Computed values

According to r²SCAN+DMFT at 600 K, Mg5Nb3O12 (space group R3c) (double counting: following, bands: r2scan, kelvin: 600) has a magnetic ions' share of the states at the poorer edge of the gap by DMFT, taken as 0 if there is no gap or a wide band sets it of 0.00 %. At the r²SCAN+DMFT at 600 K with a fixed double counting level, CoZn (space group P4/mmm) (double counting: fixed, bands: r2scan, kelvin: 600) shows a magnetic ions' share of the states at the poorer edge of the gap by DMFT, taken as 0 if there is no gap or a wide band sets it of 0.00 %. At the r²SCAN+DMFT at 600 K with U = 8.5 eV, J = 0.93 eV and a fixed double counting level, Pd3B (space group Pnma) (u: 8.5, j: 0.93, double counting: fixed, bands: r2scan, kelvin: 600) shows a magnetic ions' share of the states at the poorer edge of the gap by DMFT, taken as 0 if there is no gap or a wide band sets it of 0.00 %. At the r²SCAN+DMFT at 600 K with a fixed double counting level, Mn3Ge2 (space group R-3m) shows a magnetic ions' share of the states at the poorer edge of the gap by DMFT, taken as 0 if there is no gap or a wide band sets it of 0.00 % and a mean lasting moment of the Mn atoms by DMFT of 2.05 μB. At the r²SCAN+DMFT at 600 K level, BaV4O6 (space group P4/mmm) (double counting: following, bands: r2scan, kelvin: 600) shows a magnetic ions' share of the states at the poorer edge of the gap by DMFT, taken as 0 if there is no gap or a wide band sets it of 0.00 %. At the r²SCAN+DMFT at 600 K with a fixed double counting level, Ti5Mn4In (space group P4/mmm) (double counting: fixed, kelvin: 600) shows a magnetic ions' share of the states at the poorer edge of the gap by DMFT, taken as 0 if there is no gap or a wide band sets it of 0.00 %. At the PBEsol+DMFT at 600 K with a fixed double counting level, Ti5VCrBi (space group Pmm2) (double counting: fixed, bands: pbesol, kelvin: 600) shows a magnetic ions' share of the states at the poorer edge of the gap by DMFT, taken as 0 if there is no gap or a wide band sets it of 0.00 %. According to PBEsol+DMFT at 600 K with a fixed double counting, Zr2Fe3Si (space group P6_3/mmc) has a magnetic ions' share of the states at the poorer edge of the gap by DMFT, taken as 0 if there is no gap or a wide band sets it of 0.00 % and a mean lasting moment of the Fe atoms by DMFT of 1.05 μB. At the PBEsol+DMFT at 600 K with a fixed double counting level, manganese aluminum germanide (space group Fdd2) (double counting: fixed, bands: pbesol, kelvin: 600) shows a magnetic ions' share of the states at the poorer edge of the gap by DMFT, taken as 0 if there is no gap or a wide band sets it of 0.00 % and a mean lasting moment of the Mn atoms by DMFT of 0.43 μB. At the PBEsol+DMFT at 600 K with U = 4.4 eV and a fixed double counting level, Ti4CrMnInAl (space group R3m) (u: 4.4, double counting: fixed, bands: pbesol, kelvin: 600) shows a magnetic ions' share of the states at the poorer edge of the gap by DMFT, taken as 0 if there is no gap or a wide band sets it of 0.00 %. At the r²SCAN+DMFT at 600 K with a fixed double counting level, VCrRh2 (space group I4/mmm) (double counting: fixed, bands: r2scan, kelvin: 600) shows a magnetic ions' share of the states at the poorer edge of the gap by DMFT, taken as 0 if there is no gap or a wide band sets it of 0.00 %. At the r²SCAN+DMFT at 600 K level, Ba2TiNbO6 (space group I4_1/amd) (double counting: following, bands: r2scan, kelvin: 600) shows a magnetic ions' share of the states at the poorer edge of the gap by DMFT, taken as 0 if there is no gap or a wide band sets it of 0.00 %. At the PBEsol+DMFT at 600 K with a fixed double counting level, Zr2TiN (space group Immm) shows a magnetic ions' share of the states at the poorer edge of the gap by DMFT, taken as 0 if there is no gap or a wide band sets it of 0.00 %. According to PBEsol+DMFT at 600 K with a fixed double counting, Pr2Co2Al (space group Immm) (remark: 4f levels left out; 4f moments left out) has a magnetic ions' share of the states at the poorer edge of the gap by DMFT, taken as 0 if there is no gap or a wide band sets it of 0.00 % and a mean lasting moment of the Co atoms by DMFT of 0.40 μB. At the r²SCAN+DMFT at 600 K with a fixed double counting level, LiMgSc5V2N8 (space group P3m1) shows a magnetic ions' share of the states at the poorer edge of the gap by DMFT, taken as 0 if there is no gap or a wide band sets it of 0.00 %. According to r²SCAN+DMFT at 600 K with a fixed double counting, TiVPt2 (space group I4/mmm) (double counting: fixed, bands: r2scan, kelvin: 600) has a magnetic ions' share of the states at the poorer edge of the gap by DMFT, taken as 0 if there is no gap or a wide band sets it of 0.00 %. According to PBEsol+DMFT at 600 K with a fixed double counting, Ru3Al2Si4 (space group Cmcm) has a magnetic ions' share of the states at the poorer edge of the gap by DMFT, taken as 0 if there is no gap or a wide band sets it of 0.00 %. At the PBEsol+DMFT at 600 K with a fixed double counting level, Fe6AlGe (space group R-3m) (double counting: fixed, bands: pbesol, kelvin: 600) shows a magnetic ions' share of the states at the poorer edge of the gap by DMFT, taken as 0 if there is no gap or a wide band sets it of 0.00 % and a mean lasting moment of the Fe atoms by DMFT of 1.44 μB. According to PBEsol+DMFT at 600 K, RuOs2O6 (space group P42/mnm) (double counting: following, bands: pbesol, kelvin: 600) has a magnetic ions' share of the states at the poorer edge of the gap by DMFT, taken as 0 if there is no gap or a wide band sets it of 0.00 % and a quasiparticle weight by DMFT of 0.95. At the PBEsol+DMFT at 600 K with a fixed double counting level, Ni4Pd5Cu (space group P4/m) (double counting: fixed, bands: pbesol, kelvin: 600) shows a magnetic ions' share of the states at the poorer edge of the gap by DMFT, taken as 0 if there is no gap or a wide band sets it of 0.00 %. At the r²SCAN+DMFT at 600 K with a fixed double counting level, La3Ni2In3 (space group C2/m) shows a magnetic ions' share of the states at the poorer edge of the gap by DMFT, taken as 0 if there is no gap or a wide band sets it of 0.00 %. According to r²SCAN+DMFT at 600 K with a fixed double counting, Mn5Ga3 (space group Cmmm) has a magnetic ions' share of the states at the poorer edge of the gap by DMFT, taken as 0 if there is no gap or a wide band sets it of 0.00 % and a mean lasting moment of the Mn atoms by DMFT of 2.91 μB. According to r²SCAN+DMFT at 600 K with a fixed double counting, La13CoPdBi10Te3 (space group R3) (double counting: fixed, bands: r2scan, kelvin: 600) has a magnetic ions' share of the states at the poorer edge of the gap by DMFT, taken as 0 if there is no gap or a wide band sets it of 0.00 %. At the r²SCAN+DMFT at 600 K with a fixed double counting level, Zr6FeSb2 (space group P-62m) shows a magnetic ions' share of the states at the poorer edge of the gap by DMFT, taken as 0 if there is no gap or a wide band sets it of 0.00 % and a mean lasting moment of the Fe atoms by DMFT of 0.40 μB.